DFT results

When Dy₃AgGeS₇ (space group P6₃, #173) is calculated with r2SCAN, the nearest neighbours (Ge–S) is 2.19 Å, the nearest neighbours (Ag–S) is 2.42 Å and the nearest neighbours (Dy–S) is 2.77 Å.
When CrCu₇ (space group Fm3̄m, #225) is calculated with r2SCAN, the nearest neighbours (Cr–Cu) is 2.57 Å and the nearest neighbours (Cu–Cu) is 2.57 Å.
When Rb₂NbCl₅F (space group I4mm, #107) is calculated with r2SCAN+rVV10, the nearest neighbours (Nb–F) is 1.90 Å, the nearest neighbours (Nb–Cl) is 2.38 Å and the nearest neighbours (Rb–Cl) is 3.44 Å.
We ran r2SCAN on Cu₄Au₃In (space group Pmma, #51) and found that its nearest neighbours (Cu–Au) is 2.65 Å and its nearest neighbours (Cu–In) is 2.74 Å.